Compound; Symmetry; Functional; Band center of the strongest IR absorption [1/cm]; Intensity of the strongest IR band [km/mol]; Total integrated IR intensity [km/mol]; max. polar LO freq. [1/cm]
W₃MoSe₈; P6̄m2; r2SCAN+rVV10 and r2SCAN; 287; 85.7; 186; 355
CaGaAlSe₄; P4/nbm; r2SCAN+rVV10 and r2SCAN; 326; 605; 2199; 421
Ba₂AuScO₆; Fm3̄m; r²SCAN; 562; 6123; 11843; 701
AgTaO(SeO₃)₂; Cmcm; r2SCAN+rVV10 and r2SCAN; 483; 3637; 12516; 883
W₂MoTe₂Se₄; P6̄m2; r2SCAN+rVV10 and r2SCAN; 242; 331; 355; 302
TlCu(CO3)(OH); P63/m; r2SCAN+rVV10 and HSE06; 1359; 1857; 5166; 3765
potassium calcium carbonate fluoride; P6̄m2; r²SCAN; 1474; 2327; 3488; 1557
InGeO₃; P3̄1m; r²SCAN; 631; 1597; 3503; 761